Simulation summary

At the DFT-r2SCAN level, Ti6FeGa2 (space group P-62m) shows an energy above hull of 44 meV/atom, a cohesive energy of 4.59 eV/atom, a states at Fermi level of 0.96 per eV per atom, an unenhanced Sommerfeld coefficient of 20.43 mJ/(mol K²) and a density of 5.62 g/cm³.

According to DFT-r2SCAN, Bi3InMo2O12 (space group C2/c) has a vibrational entropy (50 K) of 49 J/(mol K), a vibrational entropy (100 K) of 142 J/(mol K), a vibrational entropy (200 K) of 310 J/(mol K), a vibrational entropy (298 K) of 439 J/(mol K), a vibrational entropy (600 K) of 711 J/(mol K) and a vibrational entropy (1000 K) of 931 J/(mol K).

At the DFT-r2SCAN level, Cu3La4Ru (space group P4/mmm) shows an energy above hull of 113 meV/atom, a cohesive energy of 4.34 eV/atom, a states at Fermi level of 0.76 per eV per atom, an unenhanced Sommerfeld coefficient of 14.32 mJ/(mol K²) and a density of 7.38 g/cm³.

At the DFT-r2SCAN level, FLaO4Se (space group C2/m) shows a vibrational entropy (50 K) of 20.3 J/(mol K), a vibrational entropy (100 K) of 57.4 J/(mol K), a vibrational entropy (200 K) of 121.8 J/(mol K), a vibrational entropy (298 K) of 171.5 J/(mol K), a vibrational entropy (600 K) of 275.1 J/(mol K) and a vibrational entropy (1000 K) of 359.8 J/(mol K).

At the DFT-r2SCAN level, Cu2SeSiTe2 (space group Cmc21) shows a vibrational entropy (50 K) of 32.4 J/(mol K), a vibrational entropy (100 K) of 87.0 J/(mol K), a vibrational entropy (200 K) of 168.6 J/(mol K), a vibrational entropy (298 K) of 223.2 J/(mol K), a vibrational entropy (600 K) of 324.6 J/(mol K) and a vibrational entropy (1000 K) of 400.2 J/(mol K).

According to r2SCAN+U, Cs2CoSiO4 (space group Cmc21) has a vibrational entropy (50 K) of 36.8 J/(mol K), a vibrational entropy (100 K) of 87.2 J/(mol K), a vibrational entropy (200 K) of 165.6 J/(mol K), a vibrational entropy (298 K) of 222.4 J/(mol K), a vibrational entropy (600 K) of 342.4 J/(mol K) and a vibrational entropy (1000 K) of 439.2 J/(mol K).

According to r2SCAN+rVV10, Cl3La4P2 (space group P-3m1) has an energy above hull of 7 meV/atom, a cohesive energy of 5.30 eV/atom, a states at Fermi level of 0.43 per eV per atom, an unenhanced Sommerfeld coefficient of 9.18 mJ/(mol K²) and a density of 4.81 g/cm³.

At the DFT-r2SCAN level, Al4AuRuY2 (space group Amm2) shows an energy above hull of 83 meV/atom, a cohesive energy of 4.73 eV/atom, a states at Fermi level of 0.54 per eV per atom, an unenhanced Sommerfeld coefficient of 10.16 mJ/(mol K²), a density of 6.27 g/cm³ and a formation energy with spin-orbit coupling of -0.707 eV/atom.